Calculated properties

crystal; space group; method; remark; total spin moment [μB/formula unit]
U2BC; P21/m; r²SCAN; the magnetic order is undecided; 0.00
Ag₂CdSiTe₄; I-4; HSE06+D3; -; 0.00